First-principles data

[TPSS] NaCl-type calcium telluride: cell volume (Z = 4) = 260.6 Å³
[DFT (PBEsol)] tantalum ruthenium germanide (TaRu2Ge) (Fm-3m): unit-cell volume (16 atoms) = 231.7 Å³, volume per atom = 14.48 Å³
[rVV10] Nb12Cu3Pb intermetallic (Fm-3): volume of the unit cell = 1142 Å³, number of atoms in the cell = 64, volume per atom = 17.84 Å³
[DFT (PBEsol)] Ti2WAl intermetallic (P4/mmm): unit-cell volume (Z = 1) = 63.06 Å³, volume per atom = 15.76 Å³
[r2SCAN meta-GGA] CeFe2Si2 (I4/mmm): conventional cell volume = 164.5 Å³, number of atoms in the cell = 10
[r2SCANh] ZnAg15SiP15N32 (P1): cell volume V (64 atoms) = 699.5 Å³, volume per atom = 10.93 Å³
[PET-OMat-S (machine-learned potential)] Ta4Cr3 intermetallic (P6/mmm): unit cell volume (Z = 1) = 108.6 Å³
[r2SCAN+rVV10] Al2B3N3P2 (R3m): volume of the unit cell (hexagonal axes, Z = 3) = 305.7 Å³, volume per atom = 10.19 Å³
[DFT (PBEsol)] Y3Lu3Ru4Ni2 intermetallic (I4/mmm): conventional cell volume (Z = 2) = 435.7 Å³
[r2SCAN meta-GGA] Sc8PdAg2 intermetallic (C2/m): unit-cell volume (22 atoms) = 480.3 Å³, volume per atom = 21.83 Å³
[PBE+D3(BJ)] hafnium zirconium sulfide (HfZrS6) (Pm): cell volume V = 160.3 Å³, number of formula units Z = 1
[PET-OMat-S (machine-learned potential)] Mn2Cd5Ga intermetallic (Pbam): unit cell volume (16 atoms) = 306.2 Å³
[HSE06+D3] ZnBeTeSe (R3m): unit-cell volume (hexagonal axes) = 260.3 Å³, number of atoms in the cell = 12
[HSE06 hybrid DFT] manganese cobalt silver nitride (MnCo2AgN) (P4/mmm): volume of the conventional unit cell (5 atoms) = 60.93 Å³
[DFT (PBEsol)] ordered InAs0.5P0.5 (P4/mmm): cell volume V = 85.53 Å³, number of atoms in the cell = 4, volume per atom = 21.38 Å³
[r2SCAN+rVV10] brannerite-type magnesium metavanadate: unit cell volume = 196.0 Å³, number of atoms in the cell = 18, volume per atom = 10.89 Å³
[N12] Na2CaSiSe4 (I-42m): volume of the unit cell (Z = 2) = 377.3 Å³
[DFT (PBE)] Sc3AlN4 (P-43m): cell volume V = 108.8 Å³, number of formula units Z = 1
[r2SCAN meta-GGA] delta′-Al3Li (Pm-3m): cell volume = 64.04 Å³, number of formula units Z = 1, volume per atom = 16.01 Å³
[r2SCAN+rVV10+SOC] LiAsF6 (R-3): cell volume V (hexagonal axes, Z = 3) = 296.5 Å³
[TPSS] In4P2AsSb (P3m1): volume of the unit cell (8 atoms) = 234.4 Å³
[DFT (PBE)] Ge2N2O (Cmc21): conventional cell volume = 285.2 Å³, number of formula units Z = 4, volume per atom = 14.26 Å³
[r2SCAN meta-GGA] barium strontium platinum germanide (BaSrPt2Ge6) (Amm2): volume of the unit cell = 423.0 Å³, number of formula units Z = 2, volume per atom = 21.15 Å³
[PET-OMat-S+D3(BJ) (machine-learned potential)] Au2Cs4AsP (Amm2): volume of the unit cell = 561.9 Å³, number of atoms in the cell = 16
[r2SCAN+D3(BJ)] C2H6Cl5SeTa (Cmc21): conventional cell volume = 1032 Å³, number of atoms in the cell = 60
[r2SCAN meta-GGA] AgAl4 intermetallic (I4/mmm): volume of the conventional unit cell = 161.7 Å³, number of atoms in the cell = 10, volume per atom = 16.17 Å³
[r2SCAN meta-GGA] GdCu3O3 (P2/c): cell volume V = 1008 Å³, number of atoms in the cell = 70, volume per atom = 14.40 Å³
[mBEEF] barium nickel platinum oxide (Ba2NiPtO6) (P3m1): cell volume = 146.4 Å³, number of formula units Z = 1
[r2SCAN+rVV10] calcium lanthanum tin oxide (CaLa2SnO) (P4/mmm): unit cell volume = 123.2 Å³, number of atoms in the cell = 5
[r2SCAN meta-GGA] Be3HgI4Br4 (Cc): unit-cell volume = 3430 Å³, number of atoms in the cell = 48, volume per atom = 71.46 Å³
[PET-MAD-S 1.6 (machine-learned potential)] BaSe (R3m): unit cell volume (hexagonal axes, Z = 6) = 437.5 Å³
[DFT (PBEsol)] TaNb2Ru3Ni3Cu3 (P-1): cell volume V (Z = 1) = 156.2 Å³, volume per atom = 13.01 Å³